Simulation summary

BaCa3F8 (Pm-3m)
functional: r²SCAN
wavenumber ν̃ of the most intense IR line: 213 cm⁻¹
intensity of the strongest IR band: 2620 km/mol
summed IR intensity ΣI_IR: 3177 km/mol
highest polar longitudinal optical phonon frequency: 434 cm⁻¹

Hf2S3Se (P-3m1, #164)
functional: r2SCAN+rVV10 and r2SCAN
wavenumber ν̃ of the most intense IR line: 126 cm⁻¹
intensity of the strongest IR band: 1793 km/mol
summed IR intensity ΣI_IR: 3371 km/mol
highest polar longitudinal optical phonon frequency: 319 cm⁻¹